{"formula": "TaWGe2Si2", "sg": "Cmmm", "xc": "r2SCAN meta-GGA", "electron-phonon coupling constant λ": 0.233, "electrons' mean free path at 300 K [nm]": 14.28}
{"formula": "VInO2", "sg": "R-3m", "xc": "r2SCAN meta-GGA", "remark": "doubtful: the cells may be in different spin or electronic states, so their differences needn't come from the stated change", "formation energy [eV per atom]": -1.99}